Simulation summary

Mg4Zn2S3Se3 (space group P3m1, trigonal); DFT-PBEsol; unit cell volume: 277.1 Å³; number of formula units Z: 1